First-principles data

PBE gives Hf2ZrNbO8 (space group Pmm2) a cell volume of 134.1 Å³, a number of atoms in the cell of 12 and a volume per atom of 11.17 Å³.
PBEsol predicts that VNiAs (space group Pnma) has a cell volume (12 atoms) of 151.0 Å³ and a volume per atom of 12.58 Å³.
PBEsol gives Li2 Mg1 S4 Sn1 (space group P2/m, no. 10) a cell volume of 141.1 Å³, a number of atoms in the cell of 8 and a volume per atom of 17.64 Å³.
r²SCAN predicts that Ba4 Ga4 Se12 Sn1 (space group P4̄2₁c, no. 114) has a cell volume of 1241 Å³ and a number of formula units Z of 2.